Fe3Co8Pd2 (C2/m) was studied in DFT (PBEsol), where its volume of the unit cell (Z = 2) equals 294.7 Å³.
LiRhPtZn (F4̄3m, cubic) was studied in DFT (r2SCAN), where its volume of the unit cell equals 209.1 Å³ and its number of atoms in the cell equals 16.
BaTlO₆I (P312, trigonal) was studied in HISS+SOC, where its volume of the unit cell equals 147.3 Å³ and its number of formula units Z equals 1.
Within DFT (r2SCAN), CaZnPb (P6₃mc, hexagonal) is found to have a volume of the unit cell of 148.7 Å³ and a number of formula units Z of 2.
Within PET-OMAD-S (machine-learned potential), rock-salt NaI is found to have a volume of the unit cell (Z = 4) of 263.2 Å³ and a volume per atom of 32.90 Å³.
SnSi₃O₈ (P3m1, trigonal) was studied in MACE-MPA-0 (machine-learned potential), where its volume of the unit cell equals 237.2 Å³ and its number of formula units Z equals 1.
Within PET-OMat-S (machine-learned potential), SnGeTe2 (Pm) is found to have a volume of the unit cell of 125.4 Å³, a number of formula units Z of 1 and a volume per atom of 31.34 Å³.
Within DFT (PBEsol), WRuN (C2/m) is found to have a volume of the unit cell (Z = 4) of 136.0 Å³.
Ca₄Ag₂CN (Amm2, orthorhombic) was studied in DFT (r2SCAN), where its volume of the unit cell (Z = 2) equals 338.2 Å³.
Cs₂LiAg₃F₆ (C2, monoclinic) was studied in DFT (r2SCAN), where its volume of the unit cell (Z = 2) equals 423.3 Å³.
Within DFT (r2SCAN), sillenite-type Bi₁₂GeO₂₀ is found to have a volume of the unit cell of 1059 Å³, a number of atoms in the cell of 66 and a volume per atom of 16.04 Å³.
Within DFT (PBEsol), Ti₁₀TaNbSb₄ (I4̄2m, tetragonal) is found to have a volume of the unit cell of 550.3 Å³ and a number of formula units Z of 2.
Within DFT (r2SCAN), Lu₃Th (Pm3̄m, cubic) is found to have a volume of the unit cell (Z = 1) of 119.8 Å³ and a volume per atom of 29.96 Å³.
Within r²SCAN+rVV10, Cs3IBr2 (P-3m1) is found to have a volume of the unit cell of 300.1 Å³ and a number of formula units Z of 1.
Within DFT (PBE), Y2PdNi2 (P4/mbm) is found to have a volume of the unit cell (Z = 2) of 186.3 Å³ and a volume per atom of 18.63 Å³.
Within DFT (LDA), wurtzite SiGe is found to have a volume of the unit cell of 82.28 Å³, a number of formula units Z of 2 and a volume per atom of 20.57 Å³.